crystal; symmetry; functional; magnetic moment per formula unit [μB]
Mn₃B₄; Immm, no. 71; r²SCAN; 7.1
PuOs2Si2; I4/mmm; HSE03; 4.89
MgAlCrS₄; Imma, no. 74; HSE06; 0.00
Al₆Si₄Sb; R-3c, no. 167; GGA-PBEsol; 0.00
pavonite (AgBi₃S₅); -; GGA-PBEsol; 0.00
TiVO₄; P2₁2₁2₁, no. 19; r²SCAN; 1.00
La2SnO2; I4/mmm; r²SCAN; 0.00
CuScS2; R3m; r²SCAN; 0.00